| formula | space group | case | functional | result |
|---|---|---|---|---|
| Sr18Co12O35 | P1 | - | r2SCAN+U | hole eff. mass (a direction) 0.69 m_0 |
| Ca3Mn2Ir2O12 | P1 | - | r2SCAN+U | second-order elastic constant C24 -2.7 GPa; second-order elastic constant C25 -5.2 GPa; second-order elastic constant C26 8.8 GPa; second-order elastic constant C34 -3.6 GPa; second-order elastic constant C35 10.2 GPa; second-order elastic constant C36 -0.3 GPa |
| KPdF4 | Cmcm | - | r2SCAN shifted to the HSE06 gap | na(589 nm) 3.66; b-axis refractive index at 589 nm 1.71; index of refraction along c at a wavelength of 589 nm 2.48 |
| Pb8S5Se3 | C2/m | ordering with C2/m symmetry, 46% of pairs unlike | PET-OMat-S (machine-learned potential) | bulk modulus K 49 GPa |
| Cs2TcI5Cl | I4mm | - | r2SCAN+rVV10 | ΔE to next VB (same spin) 0.04 eV |
| Ta4C3 | C2/m | (201) surface | r2SCAN meta-GGA | surface energy σ 2.40 J/m2 |
| KMn(HCO2)3 | C2/c | - | HSE06 hybrid DFT | calculated direct band gap 5.13 eV |
| Pa2PtAl3(10-10) slab | P63/mmc | - | r2SCAN meta-GGA | surface energy σ 1.55 J/m2 |
| Rb6HgS4 | P63mc | - | r2SCAN+rVV10 | n-type DOS effective mass 0.37 m_0; conduction-band effective DOS at room temperature 5.6e+18 per cm³; energy separation between the two lowest conduction bands 1.05 eV; hole effective mass mp* 6.7 m_0; DOS effective mass m*_DOS (holes) 6.5 m_0; valence-band effective DOS at room temperature 4.1e+20 per cm³ |
| Co5Ag2Cu | P3m1 | - | DFT-LDA | average DOS within approximately ±0.4 eV of the Fermi level 0.938 states/eV per atom; DOS spin polarization near EF -54.99 %; largest local spin magnetic moment μ_spin 1.620 Bohr magnetons |
| Sc4PSeS2 | Imma | ordering with Imma symmetry, 46% of pairs unlike | r2SCAN meta-GGA | formation energy per atom -1.98 eV/atom |
| HfZr3Zn8 | P3m1 | - | r2SCAN meta-GGA | second-order elastic constant C11 214 GPa; second-order elastic constant C12 66.7 GPa; second-order elastic constant C13 69.1 GPa; second-order elastic constant C33 203 GPa; second-order elastic constant C44 72.1 GPa; second-order elastic constant C14 0.5 GPa |
| Mg2ZnO3 | P-3m1 | Zn vacancy, in the growth that favours it most | r2SCAN with HSE06 band edges | formation energy in the +2 charge state with the Fermi level at the valence band maximum 3.63 eV; formation energy in the -1 charge state with the Fermi level at the valence band maximum 4.58 eV; formation energy in the -2 charge state with the Fermi level at the valence band maximum 5.71 eV |
| HfMnIrAl | I-4m2 | - | r2SCAN meta-GGA | Néel temperature TN 487 K; mean-field estimate of the ordering temperature 663 K; Weiss temperature θW -790 K; magnon energy bandwidth 113 meV; max. magnon speed 48 km s⁻¹ |
| Sc3SiN2 | P63/mmc | (10-10) surface | r2SCAN meta-GGA | work function φ 2.85 eV |
| Si2Te3 (disilicon tritelluride) | P-31m | - | r2SCAN+rVV10 | Fermi-level DOS projected onto Si 3p orbitals (per eV per Si atom) 0.074; Fermi-level DOS projected onto Te 5s orbitals (per eV per Te atom) 0.009; Fermi-level DOS projected onto Te 5p orbitals (per eV per Te atom) 0.43 |